{"formula": "MoOs3", "sg": "P63/mmc", "xc": "DFT-r2SCAN", "unscreened plasma energy of free electrons [eV]": 6.60, "least unscreened plasma energy over polarisations [eV]": 5.28, "lowest plasmon [eV]": 13.10, "sunlight absorbed by an opaque piece [%]": 36, "daylight through a 10 nm film [%]": 19, "width of hyperbolic range [eV]": 0.00}
{"formula": "Sr2CuO4", "sg": "I4/mmm", "xc": "DFT-r2SCAN", "unscreened plasma energy of free electrons [eV]": 3.34, "least unscreened plasma energy over polarisations [eV]": 0.62, "lowest plasmon [eV]": 3.58, "width of clear window above plasmon [eV]": 2.97, "sunlight absorbed by an opaque piece [%]": 55, "daylight through a 10 nm film [%]": 59}
{"formula": "Ba2AgIn3Ga4", "sg": "P-4m2", "xc": "DFT-r2SCAN", "unscreened plasma energy of free electrons [eV]": 4.16, "least unscreened plasma energy over polarisations [eV]": 3.03, "lowest plasmon [eV]": 11.06, "plasmonic quality −ε1/ε2 at 633 nm": 0.03, "sunlight absorbed by an opaque piece [%]": 39, "daylight through a 10 nm film [%]": 21}
{"formula": "La3GaSn6", "sg": "Cmmm", "xc": "DFT-r2SCAN", "unscreened plasma energy of free electrons [eV]": 3.83, "least unscreened plasma energy over polarisations [eV]": 2.73, "lowest plasmon [eV]": 13.21, "plasmonic quality −ε1/ε2 at 633 nm": 0.24, "sunlight absorbed by an opaque piece [%]": 36, "daylight through a 10 nm film [%]": 24}
{"formula": "Ru2GeAs", "sg": "Pmc21", "xc": "DFT-r2SCAN", "unscreened plasma energy of free electrons [eV]": 2.61, "least unscreened plasma energy over polarisations [eV]": 1.90, "lowest plasmon [eV]": 21.71, "sunlight absorbed by an opaque piece [%]": 52, "daylight through a 10 nm film [%]": 23, "width of hyperbolic range [eV]": 0.05}
{"formula": "SrCaPt2Ga4", "sg": "Amm2", "xc": "DFT-r2SCAN", "unscreened plasma energy of free electrons [eV]": 4.52, "least unscreened plasma energy over polarisations [eV]": 3.67, "lowest plasmon [eV]": 13.19, "plasmonic quality −ε1/ε2 at 633 nm": 0.35, "sunlight absorbed by an opaque piece [%]": 40, "daylight through a 10 nm film [%]": 32}
{"formula": "Mg4AgIn7", "sg": "C2/m", "xc": "DFT-r2SCAN", "unscreened plasma energy of free electrons [eV]": 7.16, "least unscreened plasma energy over polarisations [eV]": 6.76, "lowest plasmon [eV]": 11.34, "plasmonic quality −ε1/ε2 at 633 nm": 1.6, "sunlight absorbed by an opaque piece [%]": 13, "daylight through a 10 nm film [%]": 14}
{"formula": "Pd3CuAl2", "sg": "P4/mmm", "xc": "DFT-r2SCAN", "unscreened plasma energy of free electrons [eV]": 6.90, "least unscreened plasma energy over polarisations [eV]": 6.67, "lowest plasmon [eV]": 16.39, "plasmonic quality −ε1/ε2 at 633 nm": 0.98, "sunlight absorbed by an opaque piece [%]": 31, "daylight through a 10 nm film [%]": 41}
{"formula": "V5MoAl2", "sg": "P-4m2", "xc": "DFT-r2SCAN", "unscreened plasma energy of free electrons [eV]": 2.88, "least unscreened plasma energy over polarisations [eV]": 2.66, "lowest plasmon [eV]": 19.26, "plasmonic quality −ε1/ε2 at 633 nm": 0.08, "sunlight absorbed by an opaque piece [%]": 37, "daylight through a 10 nm film [%]": 16}
{"formula": "LaPt2Ga3", "sg": "Cmcm", "xc": "DFT-r2SCAN", "unscreened plasma energy of free electrons [eV]": 3.54, "least unscreened plasma energy over polarisations [eV]": 2.87, "lowest plasmon [eV]": 13.46, "plasmonic quality −ε1/ε2 at 633 nm": 0.09, "sunlight absorbed by an opaque piece [%]": 45, "daylight through a 10 nm film [%]": 25}
{"formula": "Dy2MgSi2", "sg": "P4/mbm", "xc": "DFT-r2SCAN", "unscreened plasma energy of free electrons [eV]": 2.77, "least unscreened plasma energy over polarisations [eV]": 2.44, "lowest plasmon [eV]": 14.85, "sunlight absorbed by an opaque piece [%]": 53, "daylight through a 10 nm film [%]": 23, "width of hyperbolic range [eV]": 0.00}
{"formula": "Y2Ni4ZnP3", "sg": "P-4m2", "xc": "DFT-r2SCAN", "unscreened plasma energy of free electrons [eV]": 4.20, "least unscreened plasma energy over polarisations [eV]": 3.61, "lowest plasmon [eV]": 18.01, "sunlight absorbed by an opaque piece [%]": 47, "daylight through a 10 nm film [%]": 36, "width of hyperbolic range [eV]": 0.00}
{"formula": "ordered YSe0.5S0.5", "sg": "R-3m", "xc": "DFT-r2SCAN", "unscreened plasma energy of free electrons [eV]": 3.97, "least unscreened plasma energy over polarisations [eV]": 2.60, "lowest plasmon [eV]": 2.90, "width of clear window above plasmon [eV]": 0.00, "plasmonic quality −ε1/ε2 at 633 nm": 1.2, "sunlight absorbed by an opaque piece [%]": 37}
{"formula": "EuPb", "sg": "P4/mmm", "xc": "DFT-r2SCAN", "unscreened plasma energy of free electrons [eV]": 4.28, "least unscreened plasma energy over polarisations [eV]": 1.65, "lowest plasmon [eV]": 11.98, "plasmonic quality −ε1/ε2 at 633 nm": 0.23, "sunlight absorbed by an opaque piece [%]": 41, "daylight through a 10 nm film [%]": 34}
{"formula": "LaAuBi", "sg": "R-3m", "xc": "r2SCAN+rVV10", "unscreened plasma energy of free electrons [eV]": 2.82, "lowest plasmon [eV]": 11.90, "sunlight absorbed by an opaque piece [%]": 48, "daylight through a 10 nm film [%]": 32, "width of hyperbolic range [eV]": 0.00, "mean interband ε2 from 800 to 2500 nm": 31}
{"formula": "ZrIrSn", "sg": "F-43m", "xc": "DFT-r2SCAN", "unscreened plasma energy of free electrons [eV]": 3.75, "lowest plasmon [eV]": 15.11, "sunlight absorbed by an opaque piece [%]": 57, "daylight through a 10 nm film [%]": 34, "mean interband ε2 from 800 to 2500 nm": 6.4}